Simulation summary

La3Pt4P4 [Immm] / r2SCAN / mean net atomic charge of La from Bader analysis 1.65 e / mean net atomic charge of Pt from Bader analysis -0.75 e / mean net atomic charge of P from Bader analysis -0.48 e
C6H8MnN8O4 [#58] / r2SCAN+rVV10 (remark: has imaginary modes; without LO-TO splitting) / highest optical phonon frequency at Γ 3442 1/cm
ZB indium arsenide, interstitial In, at the defect's most favorable μ limit / r2SCAN+rVV10 with HSE06 band edges (remark: further charges may be stable) / formation energy (charge +3, Fermi level at VBM) 1.99 eV / formation energy (charge +2, Fermi level at VBM) 1.43 eV
F-43m InP (110)/F-43m InAs (110) heterointerface / r2SCAN+rVV10 with HSE06 band edges (remark: this method missed its lab check) / conduction band offset of InP with respect to InAs 0.64 eV [measured: the interface of InP with InAs: conduction band offset = 0.5 eV (InP's edge is the higher)]
NaNbS2 [#187], under biaxial strain of -1% in the (0001) plane / PBEsol / electron effective mass m* 0.49 m₀
YAgTa2Te6 [Cm] / r2SCAN+rVV10 / mean atomic volume 29.3 Å³/atom
HfAuCd2 [#216] / vdW-DF3-opt2 / lowest ω_opt(Γ) (< 0 if imaginary) 89.46 1/cm
Ti8C3N2 [#12] / r2SCAN / ρ(300 K) for 8 nm × 8 nm wire (r2SCAN, SOC-corrected where applicable) 40.3 μΩ-cm / r2SCAN Drude scattering time τ of electrons at 300 K, including any SOC correction 18.4 fs / phonon contribution to the electrical resistivity at 77 K (Ziman formula) 2.17 μΩ-cm / Drude plasma energy at the r2SCAN level, with any correction for the spin-orbit interaction 2.70 eV / phonon-limited TCR at 300 K (r2SCAN, including any SOC correction) 0.456 % per K / ratio of worst-direction to best-direction resistivity in r2SCAN, after any SOC correction 2.42
Ba5SnTe6 [#12], missing Ba atom, Wyck. 2a, frac. coords. 0 0 0, most defect-favoring growth limit / r2SCAN+rVV10 with HSE06 band edges (remark: further charges may be stable) / formation energy (charge 0, Fermi level at VBM) 2.08 eV / formation energy (charge -1, Fermi level at VBM) 2.26 eV / formation energy (charge -2, Fermi level at VBM) 2.84 eV
Ag2In [#15] / r2SCAN / mean atomic volume 18.9 Å³/atom
HgZn3Se4 [#31], pair of Hg_Zn and Zn_Hg antisite defects, charge: 0 / r2SCAN+rVV10 / ΔE for site exchange of a nearby atom pair 0.11 eV
Hf3Ta2Ge3 [#193] / r2SCAN / occupation n_4p per Ge atom 3.0 / band center ε_4p − EF of occupied Ge states -3.82 eV